Simulation summary

Task: estimate the SevenNet-0 (machine-learned potential) result for Al12P9Sb2As (Cm).
Answer: cell volume V 1064 Å³, number of atoms in the cell 48 and volume per atom 22.16 Å³

Task: estimate the HSE06 result for RbK2WS4 (I-42m).
Answer: unit cell volume (16 atoms) 487.1 Å³ and volume per atom 30.44 Å³

Task: estimate the PBEsol result for GaB4As2P2Sb (P1).
Answer: volume of the conventional unit cell 149.7 Å³, number of formula units Z 1 and volume per atom 14.97 Å³

Q: What does r2SCAN+rVV10 give for CaPdIn (Pnma)?
A: The cell volume V is 267.4 Å³ and the number of atoms in the cell is 12.

Task: estimate the PBEsol result for K5AgO2Se (P4/mmm, tetragonal).
Answer: volume of the conventional unit cell 250.6 Å³, number of atoms in the cell 9 and volume per atom 27.84 Å³

Task: estimate the PBE+D3(BJ) result for AlN (Fm-3m).
Answer: cell volume V (Z = 4) 65.60 Å³

Task: estimate the OFR2 result for MoCuAl4 (I4/mmm).
Answer: volume of the conventional unit cell 208.1 Å³ and number of atoms in the cell 12

Task: estimate the HSE06 result for Ba2AuSb (Fm-3m).
Answer: cell volume V (16 atoms) 566.7 Å³ and volume per atom 35.42 Å³